Calculated properties

CsYRuH6 (F-43m) by RPA@r2SCAN => E_f -0.19 eV per atom
Pt2AgZn2 (P4/mbm) by PET-OMat-S (machine-learned potential) => E_f -0.38 eV per atom
tolbachite (CuCl₂) (C2/m, monoclinic) by B3LYP (remark: it relaxed far from the starting structure) => E_f -0.74 eV per atom; vs lab value: formation enthalpy = -220.1 kJ/mol (298 K)
B1 ZrC by optB86b-vdW => E_f -0.97 eV per atom; vs lab value: formation enthalpy = -44.1 kcal/mol, or -0.956 eV/atom (298 K)
FeRh₆Ir (Fm3̄m, cubic) by r²SCAN => E_f -0.08 eV per atom
Rb3KTe2 (P-4m2) by PBEsol+D3 => E_f -1.09 eV per atom
GaP (P6₃/mmc, hexagonal) by GGA-PBEsol => E_f -0.03 eV per atom; vs lab value: GaP (cubic, F-43m): formation enthalpy = -102.5 kJ/mol (298 K)
NdNi2Sb2 (P4/nmm) by r²SCAN => E_f -0.68 eV per atom